First-principles data

## Cu9Al16 (space group Fm-3m)
r²SCAN results
conventional cell volume: 1524 Å³
number of formula units Z: 4